Computed values

- In/AlN(0001) metal-semiconductor junction: r2SCAN with HSE06 band edges (remark: this method failed its lab check) electron barrier 1.95 eV, hole barrier 3.66 eV
- LaAgOSe [P4/nmm]: r2SCAN energy of formation -2.22 eV per atom
- rubidium hexachlorotellurate [I4/m]: PBEsol mean electronic relative permittivity 3.380, long-wavelength refractive index (mean over directions) 1.838, birefringence (extraordinary less ordinary index) -0.001 [measured: Rb2TeCl6 (K2PtCl6 type, Fm-3m): refractive index 1.867 (at 589 nm)]
- C9H14AgN3O5 [P-1]: HSE06 calculated band gap 2.34 eV
- Sc4In2O9 (01-12) [P-3c1]: r2SCAN surface energy 1.33 J/m²
- Na3Ir(NO2)6 [R-3m]: r2SCAN gap slope with pressure -21.3 meV/GPa, calculated gap slope with log volume 0.81 eV, calculated least direct gap slope with log volume 0.79 eV, hydrostatic bulk modulus 38.1 GPa
- HfZr3As4 [P3m1]: r2SCAN (remark: metallic, and in good metals electrons carry most of the heat) bulk over shear modulus 1.80, longitudinal sound speed 5.39 km/s, transverse sound speed 3.04 km/s, mean sound speed 3.38 km/s, Debye temperature 369 K, minimum lattice thermal conductivity 0.86 W/(m K)
- IrZr/HfO2 interface: r2SCAN with HSE06 band edges (remark: a learned potential made the glass; doubtful) hole barrier 4.06 eV